Computed values

formula & symmetry & theory & result \\
\hline
LaCu$_{2}$P$_{2}$ & No. 164 & r2SCAN & unscreened free-carrier plasma energy ħω_p 4.12 eV; minimum principal-axis bare plasma energy ħω_p,min 3.98 eV; lowest-energy plasmon 15.50 eV; solar absorptance of an opaque sample 55 %; visible light transmission (VLT) through a 10 nm film 44 %; bandwidth of hyperbolic dispersion 0.00 eV \\
TaVGe & No. 189 & r2SCAN & unscreened free-carrier plasma energy ħω_p 1.78 eV; minimum principal-axis bare plasma energy ħω_p,min 1.72 eV; lowest-energy plasmon 20.53 eV; solar absorptance of an opaque sample 44 %; visible light transmission (VLT) through a 10 nm film 15 %; bandwidth of hyperbolic dispersion 0.00 eV \\
Hf2MnRh & Fm-3m & r2SCAN & unscreened free-carrier plasma energy ħω_p 2.56 eV; lowest-energy plasmon 13.76 eV; solar absorptance of an opaque sample 44 %; visible light transmission (VLT) through a 10 nm film 21 %; average interband ε₂ between 800 and 2500 nm 38 \\
Sc$_{2}$AgC & No. 166 & r2SCAN & unscreened free-carrier plasma energy ħω_p 3.44 eV; minimum principal-axis bare plasma energy ħω_p,min 2.42 eV; lowest-energy plasmon 7.32 eV; solar absorptance of an opaque sample 52 %; visible light transmission (VLT) through a 10 nm film 34 %; bandwidth of hyperbolic dispersion 0.00 eV \\
TiNbVMo & No. 216 & r2SCAN & unscreened free-carrier plasma energy ħω_p 4.37 eV; lowest-energy plasmon 10.30 eV; solar absorptance of an opaque sample 37 %; visible light transmission (VLT) through a 10 nm film 20 %; average interband ε₂ between 800 and 2500 nm 50 \\
YRh$_{7}$ & No. 225 & r2SCAN & unscreened free-carrier plasma energy ħω_p 6.73 eV; lowest-energy plasmon 10.08 eV; localised surface plasmon Q factor (−ε$_{1}$/ε$_{2}$) for 633 nm light 1.1; solar absorptance of an opaque sample 20 %; visible light transmission (VLT) through a 10 nm film 17 %; average interband ε₂ between 800 and 2500 nm 82 \\
V$_{4}$W$_{4}$Mo$_{3}$ & No. 139 & r2SCAN & unscreened free-carrier plasma energy ħω_p 6.54 eV; minimum principal-axis bare plasma energy ħω_p,min 5.81 eV; lowest-energy plasmon 15.45 eV; localised surface plasmon Q factor (−ε$_{1}$/ε$_{2}$) for 633 nm light 0.08; solar absorptance of an opaque sample 35 %; visible light transmission (VLT) through a 10 nm film 18 % \\
Sc$_{4}$Ir$_{2}$Zn & No. 166 & r2SCAN & unscreened free-carrier plasma energy ħω_p 3.78 eV; minimum principal-axis bare plasma energy ħω_p,min 3.55 eV; lowest-energy plasmon 13.25 eV; solar absorptance of an opaque sample 50 %; visible light transmission (VLT) through a 10 nm film 33 %; bandwidth of hyperbolic dispersion 0.00 eV \\
Nb$_{2}$Ni$_{2}$Sn & No. 65 & r2SCAN & unscreened free-carrier plasma energy ħω_p 4.23 eV; minimum principal-axis bare plasma energy ħω_p,min 3.24 eV; lowest-energy plasmon 17.47 eV; solar absorptance of an opaque sample 42 %; visible light transmission (VLT) through a 10 nm film 16 %; bandwidth of hyperbolic dispersion 0.00 eV \\
Sc$_{3}$PS$_{2}$ & No. 164 & r2SCAN & unscreened free-carrier plasma energy ħω_p 5.59 eV; lowest-energy plasmon 1.87 eV; transparency bandwidth above the plasmon resonance 0.00 eV; solar absorptance of an opaque sample 46 %; visible light transmission (VLT) through a 10 nm film 72 %; bandwidth of hyperbolic dispersion 0.00 eV \\
LaRhAs & No. 194 & r2SCAN & unscreened free-carrier plasma energy ħω_p 4.11 eV; minimum principal-axis bare plasma energy ħω_p,min 1.36 eV; lowest-energy plasmon 7.04 eV; solar absorptance of an opaque sample 48 %; visible light transmission (VLT) through a 10 nm film 34 %; bandwidth of hyperbolic dispersion 0.09 eV \\
Bi$_{4}$InSe$_{7}$ & No. 164 & r²SCAN+rVV10 & unscreened free-carrier plasma energy ħω_p 1.57 eV; minimum principal-axis bare plasma energy ħω_p,min 0.64 eV; lowest-energy plasmon 16.33 eV; onset of interband transitions 0.36 eV; solar absorptance of an opaque sample 53 %; visible light transmission (VLT) through a 10 nm film 22 % \\